compound	method	cell volume V [Å³]	number of formula units Z	volume per atom [Å³]
monoclinic Na3VF6	r2SCAN+U	247.0	2	12.35